We ran DFT (r2SCAN) on Ni3Pt (Pnma, No. 62) and found that its conventional cell volume (Z = 4) is 192.5 Å³.

When 6H-barium ruthenium trioxide (P6_3/mmc, No. 194) is calculated with DFT-PBEsol, the cell volume V is 387.3 Å³ and the number of atoms in the cell is 30.

When pseudocubic Si3P4 (P-43m, No. 215) is calculated with DFT (r2SCAN), the cell volume V is 130.8 Å³ and the number of formula units Z is 1.

When SnZn3Hf4O12 (Im-3) is calculated with DFT-PBEsol, the conventional cell volume (Z = 2) is 470.6 Å³.

When CaAgBi2 (P4/nmm, No. 129) is calculated with r²SCAN+rVV10, the volume of the conventional unit cell is 213.6 Å³ and the number of formula units Z is 2.

When Li2AuGe (F-43m, No. 216) is calculated with PET-OMAD-S (machine-learned potential), the unit cell volume is 231.5 Å³ and the number of formula units Z is 4.

When Rb2Ag8Te3Se3 (Pmm2) is calculated with MACE-MPA-0 (machine-learned potential), the volume of the conventional unit cell is 439.5 Å³ and the number of atoms in the cell is 16.

We ran DFT-PBE on RbCu3O2 (P-3m1) and found that its unit cell volume (6 atoms) is 125.8 Å³.

We ran DFT (r2SCAN) on rock-salt indium monoarsenide (Fm-3m, No. 225) and found that its unit cell volume is 183.8 Å³, its number of formula units Z is 4 and its volume per atom is 22.97 Å³.

We ran rVV10 on ZrNb2Se4Te2 (P3m1, No. 156) and found that its volume of the unit cell (9 atoms) is 228.0 Å³.

When VSn (R-3m, No. 166) is calculated with PET-OMAD-S (machine-learned potential), the unit cell volume (hexagonal axes, 6 atoms) is 104.8 Å³ and the volume per atom is 17.47 Å³.

When BaC6Te (R3c, No. 161) is calculated with DFT (r2SCAN), the volume of the conventional unit cell (hexagonal axes, Z = 6) is 961.4 Å³.

We ran r²SCAN+SOC on Sr2MgAl (R3m, No. 160) and found that its volume of the unit cell (hexagonal axes, Z = 3) is 477.6 Å³.

When Cs3Ce2BiTe6 (C2/m, No. 12) is calculated with r²SCAN+rVV10, the volume of the unit cell is 998.6 Å³, the number of atoms in the cell is 24 and the volume per atom is 41.61 Å³.

We ran DFT (r2SCAN) on LaAuGa6 (P4/mmm, No. 123) and found that its cell volume V is 157.4 Å³ and its number of formula units Z is 1.

When Hf2ZrRh (P4/mmm, No. 123) is calculated with SevenNet-0 (machine-learned potential), the cell volume (4 atoms) is 79.93 Å³.

When AlGaO3 (R3c, No. 161) is calculated with DFT (r2SCAN), the volume of the unit cell (hexagonal axes, Z = 6) is 271.2 Å³.

We ran DFT (r2SCAN) on iron orthotantalate (P-42_1m, No. 113) and found that its cell volume is 132.7 Å³, its number of atoms in the cell is 12 and its volume per atom is 11.06 Å³.

We ran SevenNet-l3i5 (machine-learned potential) on Co3PtPdNi7 (Pmmm, No. 47) and found that its unit cell volume (Z = 1) is 141.2 Å³ and its volume per atom is 11.76 Å³.

When alpha-BIBO (C2, No. 5) is calculated with DFT (r2SCAN), the conventional cell volume (Z = 2) is 227.4 Å³.

When Fe3Al2Si3O12 (Ia-3d) is calculated with r²SCANh, the conventional cell volume (Z = 8) is 1518 Å³.

When Mg4SnTe5 (Imm2, No. 44) is calculated with DFT (r2SCAN), the cell volume (20 atoms) is 716.6 Å³.

We ran DFT (r2SCAN) on ZrTiFe4 (F-43m) and found that its cell volume is 338.6 Å³ and its number of formula units Z is 4.

When ordered Rb0.5Li0.5Cl (P3_121, No. 152) is calculated with PBE0, the unit cell volume (12 atoms) is 357.6 Å³.

When CaCdC2O6 (P2_1/c, No. 14) is calculated with DFT (r2SCAN), the unit-cell volume (Z = 2) is 244.2 Å³ and the volume per atom is 12.21 Å³.

We ran r²SCAN+U on Fe6O7F5 (C2, No. 5) and found that its volume of the conventional unit cell (36 atoms) is 393.1 Å³.

We ran DFT-PBEsol on Pb2SSe (P4/nmm, No. 129) and found that its unit-cell volume is 216.8 Å³ and its number of formula units Z is 2.

We ran r²SCAN+U on Na2AgFeF6 (Fm-3m, No. 225) and found that its unit cell volume is 611.2 Å³ and its number of atoms in the cell is 40.

We ran DFT-PBE on CoAg3 (Pm-3m, No. 221) (remark: not the ground state) and found that its conventional cell volume (Z = 1) is 65.89 Å³ and its volume per atom is 16.47 Å³.

When BaAl4GeSi2 (P4/mmm, No. 123) is calculated with DFT (r2SCAN), the unit-cell volume (8 atoms) is 172.9 Å³ and the volume per atom is 21.61 Å³.

When Ti3Sn (Pm-3m, No. 221) is calculated with vdW-DF3-opt1, the unit-cell volume (4 atoms) is 69.72 Å³.

When Ti4MoN5 (R-3m) is calculated with DFT-PBEsol, the volume of the unit cell (hexagonal axes) is 282.1 Å³ and the number of formula units Z is 3.